{"compound": "Ca6ZrSe8", "space_group": "Fm-3m", "system": "-2.25% biaxial strain in the (001) plane, other dimensions held", "method": "r²SCAN", "computed minimum direct energy gap [eV]": 1.937}
{"compound": "AuAlSe₂", "space_group": "I4̄2d, No. 122", "method": "HISS", "computed minimum direct energy gap [eV]": 1.579}
{"compound": "Ca₂AsH", "space_group": "P4/nmm, No. 129", "method": "PBE0", "computed minimum direct energy gap [eV]": 2.890}
{"compound": "BaSnTe₂", "space_group": "R3̄m, No. 166", "method": "HSE", "computed minimum direct energy gap [eV]": 1.808}